DFT results

According to MACE-MPA-0 (machine-learned potential), Ba<sub>2</sub>CuO<sub>2</sub>Te in P4/mmm, No. 123 has a cell volume V of 133.8 Å³, a number of atoms in the cell of 6 and a volume per atom of 22.29 Å³. At the GFN1-xTB (tight binding) level, Bi<sub>2</sub>Te in P4/nmm, No. 129 shows a cell volume V of 161.5 Å³ and a number of formula units Z of 2.